Simulation summary

Y₃LaO₆ (Ia3̄), temperature: 300
functional: Boltzmann equation in PET-MAD, on a structure that the potential relaxed and DFT didn't
share of the lattice thermal conductivity that is tunnelling between modes at 300 K by the Boltzmann equation in a learned potential: 9.46 %
share of the heat-carrying phonons' scattering that is by four-phonon collisions at 300 K by the Boltzmann equation in a learned potential: 2.5 %
free path beyond which half of the heat is carried at 300 K by the Boltzmann equation in a learned potential: 86.8 nm
lattice thermal conductivity along a at 300 K by the Boltzmann equation in a learned potential: 6.81 W/(m K)
lattice thermal conductivity along b at 300 K by the Boltzmann equation in a learned potential: 6.81 W/(m K)
lattice thermal conductivity along c at 300 K by the Boltzmann equation in a learned potential: 6.81 W/(m K)

PtCdCuGeO₆ (Pmma), temperature: 300
functional: Boltzmann equation in PET-MAD, on a structure that the potential relaxed and DFT didn't
share of the lattice thermal conductivity that is tunnelling between modes at 300 K by the Boltzmann equation in a learned potential: 3.12 %
share of the heat-carrying phonons' scattering that is by four-phonon collisions at 300 K by the Boltzmann equation in a learned potential: 6.4 %
free path beyond which half of the heat is carried at 300 K by the Boltzmann equation in a learned potential: 50.5 nm
lattice thermal conductivity along a at 300 K by the Boltzmann equation in a learned potential: 11.85 W/(m K)
lattice thermal conductivity along b at 300 K by the Boltzmann equation in a learned potential: 18.38 W/(m K)
lattice thermal conductivity along c at 300 K by the Boltzmann equation in a learned potential: 7.68 W/(m K)

wulfenite (MoPbO₄) (I4₁/a), temperature: 300
functional: Boltzmann equation in PET-MAD, on a structure that the potential relaxed and DFT didn't
share of the lattice thermal conductivity that is tunnelling between modes at 300 K by the Boltzmann equation in a learned potential: 26.82 %
share of the heat-carrying phonons' scattering that is by four-phonon collisions at 300 K by the Boltzmann equation in a learned potential: 16.0 %
free path beyond which half of the heat is carried at 300 K by the Boltzmann equation in a learned potential: 2.8 nm
lattice thermal conductivity along a at 300 K by the Boltzmann equation in a learned potential: 1.34 W/(m K)
lattice thermal conductivity along b at 300 K by the Boltzmann equation in a learned potential: 1.34 W/(m K)
lattice thermal conductivity along c at 300 K by the Boltzmann equation in a learned potential: 1.17 W/(m K)
experiment: thermal conductivity = 1.5 W/(m K) (same along a and c), thermal conductivity = 1.5 W/(m K) (along c)

ZnHgMgP₂ (I4₁/acd), temperature: 300
functional: Boltzmann equation in PET-MAD, on a structure that the potential relaxed and DFT didn't
share of the lattice thermal conductivity that is tunnelling between modes at 300 K by the Boltzmann equation in a learned potential: 59.29 %
share of the heat-carrying phonons' scattering that is by four-phonon collisions at 300 K by the Boltzmann equation in a learned potential: 13.8 %
free path beyond which half of the heat is carried at 300 K by the Boltzmann equation in a learned potential: 12.9 nm
lattice thermal conductivity along a at 300 K by the Boltzmann equation in a learned potential: 0.41 W/(m K)
lattice thermal conductivity along b at 300 K by the Boltzmann equation in a learned potential: 0.41 W/(m K)
lattice thermal conductivity along c at 300 K by the Boltzmann equation in a learned potential: 0.40 W/(m K)

ZrBa₂K₂Sb₂Te₂ (P2₁/c), temperature: 300
functional: Boltzmann equation in PET-MAD, on a structure that the potential relaxed and DFT didn't
share of the lattice thermal conductivity that is tunnelling between modes at 300 K by the Boltzmann equation in a learned potential: 37.53 %
share of the heat-carrying phonons' scattering that is by four-phonon collisions at 300 K by the Boltzmann equation in a learned potential: 11.7 %
free path beyond which half of the heat is carried at 300 K by the Boltzmann equation in a learned potential: 8.5 nm
lattice thermal conductivity along a at 300 K by the Boltzmann equation in a learned potential: 0.40 W/(m K)
lattice thermal conductivity along b at 300 K by the Boltzmann equation in a learned potential: 0.26 W/(m K)
lattice thermal conductivity along c at 300 K by the Boltzmann equation in a learned potential: 0.29 W/(m K)

AlGaSbAs (Pmm2), temperature: 300
functional: Boltzmann equation in PET-MAD, on a structure that the potential relaxed and DFT didn't
share of the lattice thermal conductivity that is tunnelling between modes at 300 K by the Boltzmann equation in a learned potential: 0.39 %
share of the heat-carrying phonons' scattering that is by four-phonon collisions at 300 K by the Boltzmann equation in a learned potential: 10.3 %
free path beyond which half of the heat is carried at 300 K by the Boltzmann equation in a learned potential: 226.4 nm
lattice thermal conductivity along a at 300 K by the Boltzmann equation in a learned potential: 24.91 W/(m K)
lattice thermal conductivity along b at 300 K by the Boltzmann equation in a learned potential: 23.90 W/(m K)
lattice thermal conductivity along c at 300 K by the Boltzmann equation in a learned potential: 13.38 W/(m K)